{"formula": "triclinic AgPSe4", "sg": "P-1", "xc": "HSE06 hybrid DFT", "calculated direct band gap [eV]": 1.13, "calculated fundamental gap including spin–orbit effects [eV]": 1.03}
{"formula": "Fe4AlGeO8", "sg": "P213", "xc": "HSE06 hybrid DFT", "calculated direct band gap [eV]": 2.24}
{"formula": "trigonal LiSrScF6", "sg": "P-31c", "xc": "HSE06 hybrid DFT", "calculated direct band gap [eV]": 9.81, "calculated fundamental gap including spin–orbit effects [eV]": 9.77}
{"formula": "cubic Sc3PS3", "sg": "Pm-3m", "xc": "HSE06 hybrid DFT", "calculated direct band gap [eV]": 0.48}